Calculated properties

When NiHf2N2 (space group P-3m1) is calculated with r²SCAN (remark: the magnetic order is undecided), the magnetic moment per formula unit is 0.00 μB.
When Zr2GeSiSe2 (space group Immm, #71) is calculated with r²SCAN, the magnetic moment per formula unit is 0.00 μB.